First-principles data

Heusler SnFe₂Ti (Fm-3m)
functional: r²SCAN
formation energy: -0.09 eV per atom